hexagonal Y8PtS3 (P63mc, no. 186) | r²SCAN+rVV10 | cell volume (Z = 2): 647.5 Å³